[DFT-LDA] SnGeSi4 (Imm2): volume of the conventional unit cell = 266.0 Å³, number of formula units Z = 2, volume per atom = 22.16 Å³
[r²SCAN+U] monoclinic Cd3Mn2O5 (C2/m, no. 12): unit-cell volume = 245.2 Å³, number of formula units Z = 2